First-principles data

r2SCAN predicts that Sc₂Cu₂Sb [P4/mbm, tetragonal] has a nearest-neighbour Cu–Cu distance of 2.39 Å, a minimum Cu–Sb interatomic distance of 2.70 Å and a minimum Sc–Cu interatomic distance of 2.79 Å.

r2SCAN predicts that PuPtH₆ [R3̄m, rhombohedral] has a reflectance at a wavelength of 450 nm of 14 %, a reflectance at a wavelength of 550 nm of 12 %, a reflectance at a wavelength of 633 nm of 15 % and a reflectance at a wavelength of 650 nm of 15 %.

r2SCAN+rVV10 gives P-3m1 Sb2Te(0001) on I-42d CaGeN2(110) (remark: this method failed a lab check: work of separation) a work of separation (WoS) of 0.61 J m-2.

r2SCAN+rVV10 gives amorphous As16Ge14Se70 (remark: a learned potential made the glass) a high-frequency relative permittivity (ε_∞) of 7.22 and a static relative permittivity of 11.3.

r2SCAN+U predicts that RbLa2CoO5 [P4/mbm] has a DOS effective mass m_d* of the conduction band of 23 m_0, a N_C (300 K) of 2.8e+21 cm⁻³, an energy separation to the next conduction band of the same spin of 0.00 eV, an energy of the opposite-spin conduction band minimum above the CBM of 0.03 eV, an effective mass of a hole (m*_h) of 5.0 m_0 and a density-of-states mass m_d* for holes of 4.0 m_0.

r2SCAN with HSE06 band edges predicts that chromium at the scandium position in ScAlO₃ perovskite has an E(0/−) - E_VBM of 4.30 eV, an E_CBM - E(0/−) of 2.27 eV, an E(−/2−) - E_VBM of 5.94 eV and an E_CBM - E(−/2−) of 0.63 eV.

PBEsol gives Ba₂AgO₃ [Immm, orthorhombic] a ΔE_f of -1.93 eV atom⁻¹.

r2SCAN predicts that Zr₃Pd₄Zn₄ [Immm, orthorhombic] has an absorptive part of the interband relative permittivity at 0.5 eV of 83, an absorptive part of the interband relative permittivity at 0.75 eV of 59, an absorptive part of the interband relative permittivity at 1 eV of 43, an absorptive part of the interband relative permittivity at 1.25 eV of 33, an absorptive part of the interband relative permittivity at 1.5 eV of 26 and an absorptive part of the interband relative permittivity at 2 eV of 18.

r2SCAN gives SrHfCu10 [Pmmm] a colour parameter L* of 81, a color coordinate a* of 2, a b* of 6 and a C* (CIELAB color) of 6.

r2SCAN gives CaYGa₄ [I4̄m2, tetragonal] a D(E_F) of 0.47 per eV per atom.

HSE06 gives VAl [Cmcm, orthorhombic] a N(E) within ~0.2 eV of E_F of 0.310 states/eV per atom and a ⟨v_F⟩ of 4.614 10⁵ m/s.

HSE06 gives the complex formed by germanium at the gallium position and nitrogen at the oxygen position in β-Ga₂O₃ (remark: the host may rearrange around Ge_Ga–N_O(+3)) a M_tot (q = +3) of 1 μ_B.